HSE06 gives LaPd₄Zn (No. 65) a unit cell volume (Z = 2) of 218.7 Å³.